We ran r2SCAN+rVV10 on KCaSbS4 in P21/m and found that its cell volume V is 381.8 Å³, its number of formula units Z is 2 and its volume per atom is 27.27 Å³.
When Sc<sub>5</sub>Se<sub>7</sub> in #12 is calculated with r²SCAN, the volume of the unit cell is 533.3 Å³, the number of atoms in the cell is 24 and the volume per atom is 22.22 Å³.
We ran PBEsol on GeSc<sub>2</sub>S<sub>2</sub>Te<sub>2</sub> in #44 and found that its conventional cell volume (14 atoms) is 335.8 Å³.
We ran PBE+U on Ba<sub>3</sub>Sr<sub>2</sub>Mn<sub>5</sub>O<sub>15</sub> in #164 and found that its volume of the unit cell is 316.2 Å³ and its number of formula units Z is 1.
When VW<sub>2</sub>CN<sub>2</sub> in #38 is calculated with PBEsol, the unit-cell volume is 115.4 Å³ and the number of atoms in the cell is 12.
When CaRu<sub>2</sub>GeAs in #107 is calculated with HISS, the volume of the unit cell (Z = 2) is 176.2 Å³.
We ran r²SCAN on beta-NaFeO2-type MgSiN<sub>2</sub> and found that its conventional cell volume (16 atoms) is 169.6 Å³ and its volume per atom is 10.60 Å³.
We ran r²SCAN on orthorhombic perovskite SmFeO<sub>3</sub> and found that its volume of the conventional unit cell (20 atoms) is 232.2 Å³.
When MoReS<sub>3</sub>Se in #156 is calculated with PBE+D3(BJ), the unit-cell volume (6 atoms) is 105.2 Å³.
When KNaCa2F2Br4 in Amm2 is calculated with PBEsol, the unit cell volume is 534.4 Å³ and the number of formula units Z is 2.
When CaLaBiFeO<sub>6</sub> in #7 is calculated with r2SCAN+U, the unit cell volume is 268.0 Å³ and the number of formula units Z is 2.
We ran AM05 on alpha-VIr and found that its unit cell volume (Z = 4) is 106.3 Å³ and its volume per atom is 13.29 Å³.
When TaMnRh<sub>6</sub> in #123 is calculated with SevenNet-l3i5 (machine-learned potential), the volume of the conventional unit cell is 116.1 Å³ and the number of formula units Z is 1.
We ran r2SCAN+rVV10 on GeSbSe in #12 and found that its conventional cell volume is 339.8 Å³, its number of formula units Z is 4 and its volume per atom is 28.32 Å³.
When CaSO in #44 is calculated with MACE-MPA-0 (machine-learned potential) (remark: doubtful: it relaxed to a cell whose proportions differ from the given one's by over 8%), the volume of the conventional unit cell (Z = 2) is 111.9 Å³.
When BaPbMnO4 in I4mm is calculated with r²SCAN, the volume of the conventional unit cell (Z = 2) is 198.0 Å³.
When scheelite-type ScVO<sub>4</sub> is calculated with r²SCAN, the unit cell volume is 249.8 Å³ and the number of formula units Z is 4.
We ran rVV10 on Ba<sub>2</sub>In<sub>2</sub>Se<sub>5</sub> in #61 and found that its conventional cell volume is 2297 Å³, its number of atoms in the cell is 72 and its volume per atom is 31.90 Å³.
When AgTaO<sub>3</sub> in #167 is calculated with PBE, the unit cell volume (hexagonal axes, 30 atoms) is 374.2 Å³.
When Cu<sub>3</sub>PBi in #25 is calculated with PBEsol, the cell volume V (Z = 1) is 88.09 Å³.
We ran r²SCAN on TiNb2RuN2 in Imm2 and found that its cell volume (12 atoms) is 148.7 Å³.
We ran PBE on HfSiC2 in P63mc and found that its cell volume (8 atoms) is 107.2 Å³.
When Cs2La3Y3Ge5Se7 in P1 is calculated with r²SCAN, the unit cell volume is 625.8 Å³, the number of formula units Z is 1 and the volume per atom is 31.29 Å³.
We ran SevenNet-l3i5 (machine-learned potential) on LaLuY<sub>2</sub>O<sub>6</sub> in #6 and found that its unit cell volume is 143.3 Å³ and its number of formula units Z is 1.